Computed values

compound, space group, method, result
orthorhombic Ga2Sn2S5 (gallium tin sulfide), Pna21, r2SCAN meta-GGA, hydrostatic pressure coefficient of the energy gap -109 meV/GPa; computed derivative of the band gap with respect to ln V 2.95 eV; computed direct-gap volume deformation potential a_V 3.46 eV; B 27.1 GPa
trigonal In2Al4O9 (indium aluminum oxide), P-3c1, r2SCAN meta-GGA, hydrostatic pressure coefficient of the energy gap 35.1 meV/GPa; computed derivative of the band gap with respect to ln V -7.83 eV; computed direct-gap volume deformation potential a_V -7.87 eV; B 223 GPa
monoclinic Ba5Pt2O9(O2), C2/c, r2SCAN meta-GGA, hydrostatic pressure coefficient of the energy gap -0.2 meV/GPa; computed derivative of the band gap with respect to ln V 0.02 eV; computed direct-gap volume deformation potential a_V -0.04 eV; logarithmic volume derivative of the magnetic moment 0.29; B 86.8 GPa
demicheleite-(Br) (BiSBr), -, r2SCAN+rVV10, hydrostatic pressure coefficient of the energy gap -43.1 meV/GPa; computed derivative of the band gap with respect to ln V 1.07 eV; computed direct-gap volume deformation potential a_V 0.06 eV; B 24.7 GPa